[r2SCAN] B27 YCu: average Bader charge of Y = 1.48 e, average Bader charge of Cu = -1.48 e
[r2SCAN] Li3OBr antiperovskite: average Bader charge of Li = 0.89 e, average Bader charge of O = -1.73 e, average Bader charge of Br = -0.95 e
[r2SCAN+rVV10] ordered Hf0.5Ti0.5Se2 in C2/m, monoclinic: average Bader charge of Hf = 2.05 e, average Bader charge of Ti = 1.74 e, average Bader charge of Se = -0.95 e
[r2SCAN+rVV10] FrSrAs in P4/nmm, tetragonal: average Bader charge of Fr = 0.66 e, average Bader charge of Sr = 1.35 e, average Bader charge of As = -2.01 e
[r2SCAN] LaTiO2N in I212121, orthorhombic: average Bader charge of La = 2.08 e, average Bader charge of Ti = 2.20 e, average Bader charge of O = -1.35 e, average Bader charge of N = -1.59 e
[r2SCAN] Y2TiRh5B2 in P4/mbm: average Bader charge of Y = 1.70 e, average Bader charge of Ti = 1.46 e, average Bader charge of Rh = -0.89 e, average Bader charge of B = -0.21 e
[r2SCAN] Mg5Pd4Cu in P4/mmm, tetragonal: average Bader charge of Mg = 1.58 e, average Bader charge of Pd = -1.62 e, average Bader charge of Cu = -1.42 e
[r2SCAN] Y4Ni2AlGe4 in C2/m, monoclinic: average Bader charge of Y = 1.60 e, average Bader charge of Ni = -0.60 e, average Bader charge of Al = -0.03 e, average Bader charge of Ge = -1.29 e
[r2SCAN] La8CoIrPd2 in P2/m: average Bader charge of La = 1.03 e, average Bader charge of Co = -1.88 e, average Bader charge of Ir = -2.35 e, average Bader charge of Pd = -1.99 e
[r2SCAN] Sr5Nb5O16 in Pmn21, orthorhombic: average Bader charge of Sr = 1.64 e, average Bader charge of Nb = 2.57 e, average Bader charge of O = -1.31 e
[r2SCAN] LaRhPd2Al4 in R-3m, rhombohedral: average Bader charge of La = 1.36 e, average Bader charge of Rh = -2.35 e, average Bader charge of Pd = -2.21 e, average Bader charge of Al = 1.35 e
[r2SCAN+rVV10] C12H16N2O5 in P-1, triclinic: average Bader charge of C = 0.50 e, average Bader charge of H = 0.19 e, average Bader charge of O = -1.25 e, average Bader charge of N = -1.33 e
[r2SCAN] Fe3Pt13 in Amm2, orthorhombic: average Bader charge of Fe = 0.90 e, average Bader charge of Pt = -0.21 e
[r2SCAN] Pd4InAl3 in R-3m: average Bader charge of Pd = -1.46 e, average Bader charge of In = 0.58 e, average Bader charge of Al = 1.76 e
[r2SCAN] Sr2BeO3 in Cmce, orthorhombic: average Bader charge of Sr = 1.55 e, average Bader charge of Be = 1.75 e, average Bader charge of O = -1.62 e
[r2SCAN] Na2HgCdF6 in P21/c, monoclinic: average Bader charge of Na = 0.91 e, average Bader charge of Hg = 1.31 e, average Bader charge of Cd = 1.49 e, average Bader charge of F = -0.77 e
[r2SCAN] Zr3NiIr2Zn2Al in Amm2, orthorhombic: average Bader charge of Zr = 1.66 e, average Bader charge of Ni = -1.60 e, average Bader charge of Ir = -2.27 e, average Bader charge of Zn = -0.15 e, average Bader charge of Al = 1.46 e
[r2SCAN] Ag6SnSb in Pmm2: average Bader charge of Ag = -0.03 e, average Bader charge of Sn = 0.21 e, average Bader charge of Sb = -0.05 e
[r2SCAN] Sc4Ti2Ge3N3 in C2/c, monoclinic: average Bader charge of Sc = 1.61 e, average Bader charge of Ti = 1.51 e, average Bader charge of Ge = -1.19 e, average Bader charge of N = -1.96 e
[r2SCAN] La5Sn2 in C2/c: average Bader charge of La = 0.74 e, average Bader charge of Sn = -1.85 e
[r2SCAN] LaY2Ni in Cmcm, orthorhombic: average Bader charge of La = 0.50 e, average Bader charge of Y = 0.87 e, average Bader charge of Ni = -2.25 e
[r2SCAN] CrNi6Zn in P4/mmm, tetragonal: average Bader charge of Cr = 0.87 e, average Bader charge of Ni = -0.20 e, average Bader charge of Zn = 0.30 e
[r2SCAN+rVV10] Rb2Te2 in P-62m, hexagonal: average Bader charge of Rb = 0.78 e, average Bader charge of Te = -0.78 e
[r2SCAN+rVV10] C10H8BiCl3N2 in P-1, triclinic: average Bader charge of N = -1.36 e, average Bader charge of H = 0.10 e, average Bader charge of Bi = 1.75 e, average Bader charge of C = 0.21 e, average Bader charge of Cl = -0.65 e